{"formula": "Y2RuO5(O2)", "sg": "Pmc21", "xc": "r2SCAN+rVV10", "calculated E_gap [eV]": 0.0}
{"formula": "Rb4Au2IBr", "sg": "P2/m", "xc": "r2SCAN+rVV10", "calculated E_gap [eV]": 3.1}
{"formula": "FrZnF3", "sg": "Pm-3m, No. 221", "xc": "r²SCAN", "calculated E_gap [eV]": 4.2}
{"formula": "Cs2AmTe3O12", "sg": "R-3m, No. 166", "xc": "HSE", "calculated E_gap [eV]": 3.2}
{"formula": "Ta7Ru", "sg": "I4/mmm", "xc": "HSE", "calculated E_gap [eV]": 0.0}
{"formula": "In2TiN3", "sg": "Cmmm, No. 65", "xc": "HSE", "calculated E_gap [eV]": 0.0}
{"formula": "Na2HoSbS4", "sg": "P2/m, No. 10", "xc": "HSE", "remark": "4f levels left out", "calculated E_gap [eV]": 2.1}
{"formula": "Sr2ZrRuO6", "sg": "Fm-3m, No. 225", "xc": "r²SCAN", "calculated E_gap [eV]": 0.0}
{"formula": "CaGeBr6", "sg": "Fm-3m", "xc": "HSE", "calculated E_gap [eV]": 1.0}
{"formula": "β-gallium monosulfide", "case": "+0.75% uniaxial strain along [11-20]", "xc": "r2SCAN+D4", "calculated E_gap [eV]": 2.0, "experiment": "unstrained GaS (P63/mmc): band gap = 2.53 eV"}
{"formula": "Ra3RhO6", "sg": "C2/m, No. 12", "xc": "HSE", "calculated E_gap [eV]": 1.3}
{"formula": "Sc3Al2N5", "sg": "R-3m", "xc": "SCAN", "calculated E_gap [eV]": 0.9}